- (111)-oriented A15 Mo₃Ge surface: PBEsol E_vac − E_F 4.2 eV
- LaAc₃Al₄O₁₂ (space group R-3m): r2SCAN formation energy -3.6 eV/atom
- Tl₂PdF₃Br (space group Amm2): rMGGAC average electron effective mass 1.08 m_e
- K₃CaCd₂F₉ (space group P-3m1): r2SCAN average Bader charge of K 0.91 e, average Bader charge of Ca 1.65 e, average Bader charge of Cd 1.49 e, average Bader charge of F -0.82 e
- Cs₄Re₆Se₁₃ (space group C2/c), Mo-on-Re substitution (Mo_Re) (site 2 of 3), 1 out of 12: HSE06 (remark: doubtful: it includes the strain energy of another functional's geometry) ΔE_sub 0.1 eV
- Bi₅Al₃Cl₁₂ (space group R-3c): r2SCAN+rVV10 mean vibrational wavenumber of the Bi sublattice 71 1/cm, mean vibrational wavenumber of the Al sublattice 361 1/cm, mean vibrational wavenumber of the Cl sublattice 159 1/cm
- cubic NaBr(100) grown on hexagonal LaSeF(10-10): r2SCAN+rVV10 ideal work of separation (W_sep) 0.550 J/m^2, shortest distance across the interface 2.10 Å, potential step due to the interface dipole 0.236 eV
- C₁₃H₉NO₅ (space group P-1): r2SCAN+rVV10 EFG tensor eigenvalue V_zz for N -6.01 ×10²¹ V/m², η_Q(N) 0.24, N quadrupolar coupling magnitude 2.97 MHz, position of the highest-frequency peak in the nitrogen NQR spectrum 2.41 MHz
- Ga₄AlSb₅ (space group R3m): r2SCAN+rVV10 first-order pressure coefficient of the electronic gap 112 meV/GPa, theoretical volume deformation potential of the band gap a_V -6.29 eV, theoretical direct-gap volume deformation potential a_V -6.29 eV, K 56.2 GPa
- (110)-oriented AgSnF₅ surface (space group C2/c), top layer Ag, then F: r2SCAN directionally averaged tensile surface stress 0.0 N/m
- GaAl3As2P2 (space group Pm): r2SCAN cell parameter a 5.561 Å, lattice parameter b 3.940 Å, unit-cell parameter c 7.883 Å, volumetric mass density 3.486 g/cm³, mean distance to the closest neighbouring atom 2.387 Å, β (conventional cell) 90.02 deg
- C₃₄H₄₂Si₄ (space group P-1): r2SCAN+rVV10 shifted to the HSE06 gap theoretical excess of the optical onset over the energy gap 0.10 eV, threshold energy for direct absorption of 10 per micrometer 2.31 eV, α_direct at λ = 589 nm 5.8 per μm, ideal solar cell efficiency for a 0.5 μm thick absorber with direct absorption only 18.9 %
- Ca2LaInTe4 (space group P2/m): r2SCAN+rVV10 interband absorption edge 1.64 eV, absorptance averaged over the solar spectrum in the opaque limit 70 %, T_lum (film thickness 10 nm) 61 %, hyperbolic window width 0.00 eV, mean imaginary part of the interband dielectric function from 800 to 2500 nm 0.26
- Ba₃W₂O₉ (space group R-3c), H interstitial (Hᵢ): HSE06 charge-state transition level (1+/1−) referenced to the VBM 3.95 eV, charge-state transition level (1+/1−) under the CBM 1.06 eV
- Pt₂AgTe₃ (space group P-3m1), neutral Te-on-Pt antisite defect (Te_Pt) (next to 2 Ag and 4 Te), 36 atoms per supercell: r2SCAN near-Fermi-level density of states (DOS, window half-width ≈ 0.4 eV) 0.251 states/eV per atom
- BaPbV₂O₇ (space group P2₁/c): r2SCAN+rVV10 bulk modulus K 49 GPa
- MoRh₄Pt₃ (space group I4/mmm): r2SCAN imaginary part of the interband dielectric function at 0.5 eV 201, imaginary part of the interband dielectric function at 0.75 eV 136, imaginary part of the interband dielectric function at 1 eV 92, imaginary part of the interband dielectric function at 1.25 eV 77, imaginary part of the interband dielectric function at 1.5 eV 62, imaginary part of the interband dielectric function at 2 eV 36
- Na₅CoSeO₂ (space group P4/mmm): r2SCAN max. atomic spin moment m_s 1.846 Bohr magnetons
- Ba₂OSe (space group Cmc2₁): r2SCAN+rVV10 electron density-of-states effective mass 0.46 m_e, N_c at 300 K 7.9e+18 cm^-3, energy of the next conduction band above the lowest one 0.88 eV, hole effective mass 2.2 m_e, density of states effective mass of holes 3.0 m_e, N_v at 300 K 1.3e+20 cm^-3
- NbVO₅ (space group Pnma), O vacancy (Vac_O), site 4a: 0 0 0: r2SCAN with HSE06 band edges (remark: further charges may be stable; The perfect crystal gains by a distortion that a defect or a carrier set off in another calculation, so it is probably unstable at 0 K, and these numbers are for the undistorted form) charge-state transition level (2+/1+) referenced to the VBM 3.07 eV
- Ba₂SnTe₅ (space group Pnma): r2SCAN+rVV10 C44 13.7 GPa, C55 20.4 GPa, C66 17.3 GPa
- Cs₃EuF₆ (space group R-3m): r2SCAN magnetic polarization J 0.27 T
- Ba₂ZnAl₅ (space group Cmcm): r2SCAN nearest-neighbour bond length d(Zn–Al) 2.69 Å, NN Al–Al separation 2.72 Å, nearest-neighbour bond length d(Ba–Al) 3.37 Å
- NiAs-type platinum monobismuthide (space group P6₃/mmc): r2SCAN+rVV10, from the Fermi surface average unscreened plasma frequency 7.27 eV
- CdTiWO₆ (space group P-31c): PBEsol (remark: doubtful) average electron effective mass 1.49 m_e
- Ta₂O₄.₆₆₇Se₀.₃₃₃ (space group C2/c), disordered solid solution: r2SCAN (remark: The cell didn't keep the structure that is given, since its atoms moved up to 0.9 Å from their sites, so its values are those of a distorted form) ⟨Ta–O⟩ bond length 2.02 Å, ⟨Ta–Se⟩ bond length 2.51 Å
- Ta9O21(PO4) (space group I-4): r2SCAN C11 343 GPa, C12 108 GPa, C13 129 GPa, C33 371 GPa, C44 57.1 GPa, C66 158 GPa
- Sc₀.₅Ti₀.₅Te (space group P6₃/mmc), disordered solid solution: r2SCAN+rVV10 E_mix -8.4 meV per atom, regular-solution coefficient of the mixing energy -0.067 eV per shared site, volumetric mass density 5.97 g/cm³, (V − V_Vegard)/V_Vegard 0.9 %
- Ag₅Cu₃ (space group P4/mmm): HSE06 (remark: doubtful: it includes the strain energy of another functional's geometry) formation energy 0.1 eV/atom
- C12H8CuN5S2 (space group P-1): HSE06 theoretical E_g 3.2 eV
- Ca2CuRuO6 (space group C2): HSE06 theoretical min. direct gap 1.24 eV
- LaGa₂P₃ (space group P3m1), NSP calculation: r2SCAN+rVV10 formation energy -0.8 eV/atom